First-principles data

| Formula | Space group | Functional | Remark | Result |
|---|---|---|---|---|
| EuAg | Pnma | HSE06 | - | unit cell volume (Z = 4) 251.2 Å³; volume per atom 31.39 Å³ |
| lutetium borate | C2/m | r2SCAN | - | unit cell volume 251.2 Å³; number of atoms in the cell 20 |
| B2 IrAl | Pm-3m | vdW-DF-cx | - | unit cell volume (Z = 1) 26.88 Å³; volume per atom 13.44 Å³ |
| Sn3GeO8 | Pmmm | r2SCAN+rVV10 | - | unit cell volume 136.1 Å³; number of formula units Z 1 |
| BaGeTeO6 | P-6c2 | vdW-DF2 | - | unit cell volume (Z = 2) 284.6 Å³ |
| LiTi2O4 | Imm2 | PBEsol | - | unit cell volume (14 atoms) 137.1 Å³ |
| LaRh2Bi2 | P4/nmm | r2SCAN | - | unit cell volume (Z = 2) 236.3 Å³ |
| La5As4Sb | I4/mmm | PBEsol | - | unit cell volume (20 atoms) 590.8 Å³; volume per atom 29.54 Å³ |
| Hf3Pd2In3 | P-62m | r2SCAN+SOC | - | unit cell volume 159.8 Å³; number of atoms in the cell 8 |
| GeSiO4 | P63 | rigid-ion Morse (force field) | doubtful | unit cell volume 226.4 Å³; number of formula units Z 2 |
| InGaPSb | Pmm2 | LDA | - | unit cell volume 104.9 Å³; number of formula units Z 1 |
| marcasite-type ruthenium diantimonide | - | rev-vdW-DF2 | - | unit cell volume (6 atoms) 134.8 Å³ |
| Ba2Hf13O22 | Cmce | r2SCAN+rVV10 | - | unit cell volume (148 atoms) 1924 Å³ |
| rock-salt lithium chloride | Fm-3m | PBE | - | unit cell volume (Z = 4) 135.9 Å³ |
| FePO4 | C2 | r2SCAN+U | - | unit cell volume 695.2 Å³; number of formula units Z 6; volume per atom 19.31 Å³ |
| TiBiS2 | P-6m2 | r2SCAN-L | - | unit cell volume 87.83 Å³; number of formula units Z 1 |
| beta-silicon nitride | - | LDA | - | unit cell volume 143.8 Å³; number of atoms in the cell 14; volume per atom 10.27 Å³ |
| AgSn2 | C2/m | PBEsol | - | unit cell volume (12 atoms) 275.4 Å³ |
| Ac2NTe | P4/nmm | r2SCAN | - | unit cell volume 236.6 Å³; number of atoms in the cell 8 |
| ilmenite-type NaNbO3 | R-3 | PBE | - | unit cell volume (hexagonal axes) 398.4 Å³; number of formula units Z 6; volume per atom 13.28 Å³ |
| ZrSn3S6Se2 | R-3m | PBEsol | - | unit cell volume (hexagonal axes, 36 atoms) 864.1 Å³ |
| KO3Br | R3m | PBEsol+D3 | doubtful: it relaxed to a cell whose proportions differ from the given one's by over 8% | unit cell volume (hexagonal axes, 15 atoms) 236.5 Å³; volume per atom 15.77 Å³ |
| Cd(OH)2·3H2O | C2 | r2SCAN+rVV10 | - | unit cell volume (Z = 2) 228.8 Å³; volume per atom 8.170 Å³ |
| GeSc2Se4 | R3m | optB88-vdW | - | unit cell volume (hexagonal axes, 21 atoms) 526.6 Å³; volume per atom 25.08 Å³ |